r2SCAN run on rhombohedral BaHf4(PO4)6 (space group R-3) finished: shear modulus = 50.2 GPa, Young's modulus of elasticity = 119 GPa, Poisson's ratio (μ) = 0.19, density = 4.58 g/cm^3, bulk modulus B = 57.9 GPa, universal anisotropy index A^U = 1.1
r²SCAN+rVV10 run on rhombohedral lithium uranium selenide (Li6USe6) (space group R-3m) finished: formation energy relative to the convex hull = 93 meV atom⁻¹, cohesive energy of the solid = 3.72 eV per atom, density = 3.87 g/cm^3, E_form (SOC) = -1.281 eV per atom
r2SCAN run on tetragonal intermetallic Pt5CuZn4 (space group P4/mmm) finished: Cu-site V_zz = -0.37 ×10²¹ V/m², η_Q(Cu) = 0.00, modulus of the copper nuclear quadrupole coupling e²Qq/h = 1.96 MHz, highest Cu NQR frequency = 0.978 MHz
PBE0 run on sapphire (alumina), Ti-Y pair (Ti_Al–Y_Al) finished: (+/2+) CTL above the VBM = 0.51 eV, (0/+) CTL above the VBM = 4.56 eV, (-/0) CTL above the VBM = 6.42 eV, (2-/-) CTL above the VBM = 8.38 eV
DD-RSH-CAM run on aluminum nitride, Pd on the Al site finished: (+/2+) CTL above the VBM = 0.53 eV, (+/2+) CTL below the CBM = 5.94 eV, (0/+) CTL above the VBM = 1.46 eV, (0/+) CTL below the CBM = 5.01 eV, (-/0) CTL above the VBM = 3.02 eV, (-/0) CTL below the CBM = 3.45 eV
r²SCAN with spin–orbit coupling run on monoclinic strontium gold phosphide (Sr2AuP) (space group P2_1/m), holes (remark: The undoped crystal's own electrons and holes change the coefficient by 10 μV/K or more up to 10¹⁹ per cm³ at 900 K, and the second set's often at heavier doping and lower temperature too. Those values hang on the gap, and on giving electrons and holes the same relaxation time. r2SCAN usually makes a gap too narrow. HSE06 gives these bands a gap of 1.18 eV) finished: thermoelectric power (TEP) at 300 K with doping of 1e+18 per cubic centimetre = 560 uV/K, thermoelectric power (TEP) at 300 K with doping of 1e+19 per cubic centimetre = 365 uV/K, thermoelectric power (TEP) at 300 K with doping of 1e+20 per cubic centimetre = 193 uV/K, thermoelectric power (TEP) at 300 K with doping of 1e+21 per cubic centimetre = 96 uV/K
r2SCAN run on tetragonal intermetallic CaMg6Zr (space group P4/mmm) finished: avg. Bader vol. (Ca) = 16.4 Å3, avg. Bader vol. (Mg) = 18.8 Å3, avg. Bader vol. (Zr) = 65.5 Å3
r²SCAN with HSE06 band edges run on CaTa2O(P4O13)(P2O7) (space group C2/m), Ti on Ta's site, site 4g at 0 0.24 0 (remark: further charges may be stable) finished: (-/0) CTL above the VBM = 1.79 eV, (-/0) CTL below the CBM = 3.03 eV
r2SCAN run on Hf8Si (space group I4/mmm) finished: resistivity–mean free path product along the worst axis = 17.9 ×10⁻¹⁶ Ω m²
SevenNet-0 (machine-learned potential) run on FeNi2Se4 (space group C2/m) finished: atomic volume = 16.6 Å^3/atom
r2SCAN run on rhombohedral cesium silver gallium fluoride (Cs2AgGa3F12) (space group R-3m) finished: electron DOS mass m_de = 0.53 m₀, conduction band effective density of states N_c at 300 K = 9.6e+18 cm⁻³, spacing of the two lowest CBs = 2.86 eV, DOS effective mass m*_DOS (holes) = 39 m₀, 300 K effective density of valence-band states N_V = 6.2e+21 cm⁻³, valence-band separation E_v1 − E_v2 = 0.00 eV
MACE-MPA-0 (machine-learned potential) run on LiLuNiSi (space group F-43m) finished: atomic volume = 14.5 Å^3/atom